| Compound | Symmetry | Case | Theory | Remark | Sommerfeld coefficient γ [mJ/(mol K²)] |
|---|---|---|---|---|---|
| Al₃RuMo₂ | P6₃/mmc, hexagonal | lattice parameters set to Nb₂RuAl₃ values | PBEsol+DMFT | - | 12.672 |
| NbSn₂Te₄ | C2/m, monoclinic | lattice parameters set to Ti₂NbTe₄ values | PBEsol+DMFT | - | 13.160 |
| TaVCSe₂ | P3m1, trigonal | +1.5% (11-20) biaxial strain | PBEsol+DMFT | - | 2.950 |
| Al₂Co₂Ge | P-3m1, trigonal | - | PBEsol+DMFT | - | 9.050 |
| Al₄Ni₃Cu | Cmmm, orthorhombic | - | PBEsol+DMFT | - | 5.712 |
| NiCu₂SiS₄ | I-42m, tetragonal | - | PBEsol+DMFT | not the ground state | 28.888 |
| PtCo (001) | P4/nmm, tetragonal | d_slab = 14.4 Å | PBEsol+DMFT | - | 53.14 |
| D022 Pt₃V | - | - | PBEsol+DMFT | - | 16.164 |